First-principles data

## rhombohedral La8SiBi3Te4 in R-3m, #166
r2SCAN+rVV10 results
EF-referenced center of mass of the occupied Bi 6s partial DOS: -10.81 eV
number of electrons in occupied 6p states per Bi atom: 3.7
EF-referenced center of mass of the occupied Bi 6p partial DOS: -2.25 eV
number of electrons in occupied 5s states per Te atom: 1.6
EF-referenced center of mass of the occupied Te 5s partial DOS: -11.98 eV
number of electrons in occupied 5p states per Te atom: 4.4

## tetragonal Mn5FeCo4 in P4/mmm, #123
r²SCAN results
reflectivity at 450 nm: 53 %
reflectivity at 550 nm: 48 %
reflectivity at 633 nm: 48 %
reflectivity at 650 nm: 49 %

## orthorhombic Sc3PdSe in Cmcm, #63
r²SCAN results
unscreened free-electron (Drude) plasma energy: 2.52 eV
lowest principal unscreened plasma frequency: 1.79 eV
energy of the lowest plasmon mode: 12.19 eV
plasmonic figure of merit −ε′/ε″ at 633 nm: 0.13
αs (opaque sample): 51 %
fraction of daylight transmitted by a 10-nm-thick film: 47 %

## Hf2RuGa3 in P63/mmc, 99Ru Mössbauer spectrum
r²SCAN results
Ru Mössbauer isomer shift with respect to ruthenium metal: -0.29 mm/s
ruthenium nuclear quadrupole coupling e²Qq: 0.36 mm/s
Vzz(Ru): 4.68 ×10²¹ V/m²
η of the EFG at Ru: 0.00